Simulation summary

trigonal Na<sub>2</sub>ZrBr<sub>6</sub> (P-31m) by r²SCAN+rVV10 -> occupation n_4d per Zr atom 2.5, occupation n_4p per Br atom 5.4, centroid of the occupied Br 4p PDOS (E<sub>VBM</sub> = 0) -1.37 eV
rhombohedral Ba<sub>2</sub>La<sub>2</sub>ZnW<sub>2</sub>O<sub>12</sub> (R-3) by r2SCAN -> modulus of rigidity 53.1 GPa, modulus of elasticity 138 GPa, Poisson's ratio (μ) 0.30, calculated density 7.60 g/cc, modulus of hydrostatic compression 112 GPa, universal anisotropy index A^U 0.43
NbFe4Rh (F-43m), Mn substituting for Nb, 1 in 4 by PBEsol (remark: doubtful) -> substitution energy E<sub>sub</sub> 1.2 eV
orthorhombic lithium orthotantalate (Pmn2<sub>1</sub>) by r2SCAN (remark: signs depend on the cell's orientation) -> r33 (electronic contribution) -0.15 pm/V, r13 (electronic contribution) 0.39 pm/V, r51 (electronic contribution) 0.37 pm/V, r42 (electronic contribution) 0.37 pm/V, r23 (electronic contribution) 0.40 pm/V